According to r2SCAN+rVV10, amorphous Ge46Sb19As5Te30 (remark: a learned potential made the glass; this method failed its lab check; its conductivities tend to be low) has a Allen-Feldman thermal conductivity at 300 K of 0.171 W/(m K) and a thermal diffusivity at 300 K of 0.126 mm²/s. According to HSE06 + SOC, BaSi (Cmcm) has a undoped conductivity over relaxation time (a, 300 K) of 38 ×10¹⁸ per Ω m s, a undoped conductivity over relaxation time (a, 600 K) of 41 ×10¹⁸ per Ω m s, a undoped conductivity over relaxation time (a, 900 K) of 45 ×10¹⁸ per Ω m s, a undoped conductivity over relaxation time (b, 300 K) of 25 ×10¹⁸ per Ω m s, a undoped conductivity over relaxation time (b, 600 K) of 25 ×10¹⁸ per Ω m s and a undoped conductivity over relaxation time (b, 900 K) of 27 ×10¹⁸ per Ω m s. According to r2SCAN meta-GGA, the (101) surface of chalcopyrite GaAlAs2 (I-42d) (ending in half a plane of As over Ga, As and Al) has an outer atoms move out from slab middle (As) of -0.21 Å. According to r2SCAN meta-GGA, Y2MgPt4Si3 (P-4m2) has a bulk modulus of 147 GPa. At the r2SCAN meta-GGA level, monoclinic La12Cu10O31 (C2) shows an electrons per atom (filled shells, La 5d) of 1.2, a band centre from the Fermi level (filled shells, La 5d) of -3.02 eV, an electrons per atom (filled shells, La 4f) of 0.2, a band centre from the Fermi level (filled shells, La 4f) of -2.02 eV, an electrons per atom (filled shells, Cu 3d) of 9.1 and a band centre from the Fermi level (filled shells, Cu 3d) of -3.34 eV. According to r2SCAN meta-GGA, orthorhombic ordered MgP0.5Sb1.5 (Cmc2_1) has an electron effective mass of 0.43 electron masses. According to r2SCAN meta-GGA, rhombohedral Pb4Sn3WO13 (R3m) has a mean Bader basin volume (Pb) of 21.7 Å³, a mean Bader basin volume (Sn) of 9.9 Å³, a mean Bader basin volume (W) of 8.6 Å³ and a mean Bader basin volume (O) of 13.4 Å³. At the r2SCAN meta-GGA level, Ag5Se2F2 (C2/m) shows a colour CIELAB (L*) of 50, a colour CIELAB (a*) of 4, a colour CIELAB (b*) of -7 and a colour CIELAB (C*) of 8. According to r2SCAN meta-GGA, Gd2Pt (Pnma) (remark: metallic, and in good metals electrons carry most of the heat) has a bulk over shear modulus of 3.44, a longitudinal sound speed of 2.98 km/s, a transverse sound speed of 1.37 km/s, a mean sound speed of 1.54 km/s, a Debye temperature of 155 K and a minimum lattice thermal conductivity of 0.36 W/(m K). According to r2SCAN meta-GGA, tetragonal HfNi3Pt4 (I4/mmm) has an interband ε2 (0.5 eV) of 88, an interband ε2 (0.75 eV) of 76, an interband ε2 (1 eV) of 66, an interband ε2 (1.25 eV) of 41, an interband ε2 (1.5 eV) of 30 and an interband ε2 (2 eV) of 21. According to r2SCAN meta-GGA, orthorhombic Sr2Au3Zn2 (Cmcm) has a nearest neighbours (Au–Zn) of 2.65 Å and a nearest neighbours (Sr–Au) of 3.17 Å. At the r2SCAN meta-GGA level, In2Si2O7 (Fd-3m) shows a shear modulus of 109 GPa and a Young's modulus of 287 GPa. At the DFT-LDA level, the (1 0 0) surface of monoclinic Zn6S5Se (C2) (11.5 Å film) shows a surface electron affinity of 3.99 eV. At the HSE12 level, orthorhombic Ta2Nb2Ni5 (Immm) (on the lattice of Ta2Nb2Ir5) shows a density of states within about 0.2 eV of the Fermi level of 0.555 states/eV per atom. At the HSE06 hybrid DFT level, cubic Ra2YRuO6 (Fm-3m) shows a calculated least direct gap of 2.32 eV. According to r2SCAN + SOC, holes in tetragonal Be2SnGeAs4 (I-4) (remark: The undoped crystal's own electrons and holes change the coefficient by 10 μV/K or more up to 10¹⁸ per cm³ at 900 K, and the second set's often at heavier doping and lower temperature too. Those values hang on the gap, and on giving electrons and holes the same relaxation time. r2SCAN usually makes a gap too narrow. HSE06 gives these bands a gap of 1.19 eV) has a Seebeck coefficient at 900 K (doping 1e+18 per cm³) of 483 μV/K, a Seebeck coefficient at 900 K (doping 1e+19 per cm³) of 410 μV/K, a Seebeck coefficient at 900 K (doping 1e+20 per cm³) of 230 μV/K and a Seebeck coefficient at 900 K (doping 1e+21 per cm³) of 98 μV/K. At the r2SCAN meta-GGA level, orthorhombic Hf2TiBi2 (Cmc2_1) shows a states at the Fermi level of 0.65 per eV per atom. According to HSE06 hybrid DFT, tetragonal CuPt (P4/mmm) has a volume of 13.6 Å³ per atom. According to r2SCAN meta-GGA, tetragonal BaMnFeAs2 (I-4m2) has a field gradient Vzz (Ba) of -4.83 ×10²¹ V/m², a field gradient's asymmetry (Ba) of 0.56, a quadrupole coupling size (Ba) of 27.6 MHz, a highest NQR line (Ba) of 14.5 MHz, a field gradient Vzz (Mn) of 3.49 ×10²¹ V/m² and a field gradient's asymmetry (Mn) of 0.02. According to r2SCAN meta-GGA, rhombohedral ordered CaSe0.5S0.5 (R-3m) has a vibrational free energy (50 K) of 32 meV/atom, a vibrational free energy (100 K) of 29 meV/atom, a vibrational free energy (200 K) of 13 meV/atom, a vibrational free energy (298 K) of -15 meV/atom, a vibrational free energy (600 K) of -142 meV/atom and a vibrational free energy (1000 K) of -370 meV/atom. At the r2SCAN meta-GGA level, hexagonal RbBaSb (P6_3/mmc) shows a volume of 41.7 Å³ per atom. According to r2SCAN+rVV10, triclinic C16H11N2OP (P-1) has a mean Bader charge (C) of -0.01 e, a mean Bader charge (H) of 0.09 e, a mean Bader charge (P) of 3.23 e, a mean Bader charge (O) of -1.51 e and a mean Bader charge (N) of -1.27 e. At the r2SCAN+rVV10 with HSE06 band edges level, Si vacancy in AlSiSe3 (P-31m) (remark: further charges may be stable) shows a zero phonon line (hole capture at charge -1) of 1.30 eV and a classical barrier to nonradiative capture (hole capture at charge -1) of 0.03 eV. At the r2SCAN meta-GGA level, t-Fe3B (I-4) shows a bulk modulus of 190 GPa. According to TASK, aeschynite-type CaTa2O6 has a calculated excess of the least direct gap over the band gap in TASK of 0.00 eV. At the r2SCANh level, ZnO (-1.2% biaxial strain in the (10-10) plane) shows a calculated smallest direct gap of 2.107 eV. In experiments on unstrained ZnO (P63mc), the band gap is 3.44 eV. According to DFT (PBEsol), tetragonal AuAgPb4 (P4/mmm) has a density of states within about 0.2 eV of the Fermi level of 0.604 states/eV per atom. At the r2SCAN+rVV10 shifted to the HSE06 gap level, orthorhombic C17H12Mn2O5 (Pmn2_1) shows an onset of direct absorption at 1 per μm of 3.29 eV, a calculated onset above band gap of 0.09 eV, an onset of direct absorption at 10 per μm of 3.40 eV, a direct absorption at 589 nm of 0.00 per μm and an efficiency of an ideal solar cell 0.5 μm thick by direct absorption of 2.4 %. At the r2SCAN meta-GGA level, tetragonal SrNi2B2N (I4/mmm) shows an elastic constant (C11) of 222 GPa, an elastic constant (C12) of 143 GPa, an elastic constant (C13) of 114 GPa, an elastic constant (C33) of 228 GPa, an elastic constant (C44) of 90.7 GPa and an elastic constant (C66) of 124 GPa. At the r2SCAN meta-GGA level, tetragonal AgGaSn (P4/nmm) shows a field gradient Vzz (Ag) of -3.48 ×10²¹ V/m², a field gradient's asymmetry (Ag) of 0.00, a field gradient Vzz (Ga) of 2.08 ×10²¹ V/m², a field gradient's asymmetry (Ga) of 0.00, a quadrupole coupling size (Ga) of 8.59 MHz and a highest NQR line (Ga) of 4.30 MHz. At the SCAN level, hexagonal TaMoRh6 (P-6m2) shows a density of states within about 0.2 eV of the Fermi level of 0.653 states/eV per atom. At the r2SCAN meta-GGA level, tetragonal Sr4Al6CrO16 (I-4m2) shows an energy above hull of 8 meV/atom, a cohesive energy of 6.02 eV/atom and a density of 3.23 g/cm³.